Within r²SCAN, scheelite-type CaF4Zn is found to have a nearest neighbours (Zn–F) of 1.93 Å and a nearest neighbours (Ca–F) of 2.32 Å.
Within r²SCAN, La2PdIn8 in P4/mmm is found to have a nearest neighbours (Pd–In) of 2.81 Å, a nearest neighbours (In–In) of 2.99 Å and a nearest neighbours (La–In) of 3.32 Å.
C7H14CdN2O11P2 in P-1 was studied in r2SCAN+rVV10, where its nearest neighbours (P–O) equals 1.51 Å and its nearest neighbours (Cd–O) equals 2.25 Å.
Within r²SCAN, intermetallic Y5Cu2Bi in I4/mcm is found to have a nearest neighbours (Y–Cu) of 2.91 Å and a nearest neighbours (Y–Bi) of 3.26 Å.
intermetallic Sc3GaAl in Cmcm was studied in r²SCAN, where its nearest neighbours (Sc–Al) equals 2.90 Å and its nearest neighbours (Sc–Ga) equals 2.90 Å.
Within r2SCAN+rVV10, intermetallic In5Sn2Bi4 in P2/m is found to have a nearest neighbours (In–Sn) of 2.93 Å, a nearest neighbours (In–In) of 2.94 Å and a nearest neighbours (In–Bi) of 3.14 Å.
calcium tantalum fluoride (CaTa2F11) in Ibam was studied in r²SCAN, where its nearest neighbours (Ta–F) equals 1.95 Å and its nearest neighbours (Ca–F) equals 2.33 Å.
Sb3Sc4Te in Cmmm was studied in r2SCAN+rVV10, where its nearest neighbours (Sc–Sb) equals 2.89 Å and its nearest neighbours (Sc–Te) equals 2.96 Å.
Within r²SCAN, silver niobium oxide (AgNb13O33) in C2 is found to have a nearest neighbours (Nb–O) of 1.76 Å and a nearest neighbours (Ag–O) of 2.51 Å.
Within r2SCAN+rVV10, sodium strontium bismuth antimonide (Na3Sr3Bi2Sb) in P-62m is found to have a nearest neighbours (Na–Sb) of 3.15 Å, a nearest neighbours (Na–Bi) of 3.23 Å and a nearest neighbours (Sr–Sb) of 3.44 Å.
nickel scandium gallium oxide (NiScGaO4) in Imma was studied in r2SCAN+U, where its nearest neighbours (Ga–O) equals 1.87 Å, its nearest neighbours (Ni–O) equals 2.08 Å and its nearest neighbours (Sc–O) equals 2.09 Å.
Within r2SCAN+rVV10, rubidium barium oxide (Rb2BaO2) in P2_1/c is found to have a nearest neighbours (Ba–O) of 2.49 Å and a nearest neighbours (Rb–O) of 2.76 Å.